intermetallic Rh<sub>3</sub>Au<sub>2</sub>In<sub>8</sub> (Cmmm) / r2SCAN / cell volume V: 538.5 Å³ / number of formula units Z: 2 / volume per atom: 20.71 Å³
SrB<sub>2</sub>PtO<sub>6</sub> (R-3) / PBEsol / cell volume V (hexagonal axes): 343.9 Å³ / number of formula units Z: 3